Computed values

At the r2SCAN level, Ir3MgLa5O16 (No. 2) shows an effective mass of electrons of 23.00 m0.